PbNb2F11 (Ibam) was studied in r2SCAN, where its spin polarization of the current equals 100 %. K8Rh3O8 (C2/m) was studied in r2SCAN, where its spin polarization of the current equals 100 %.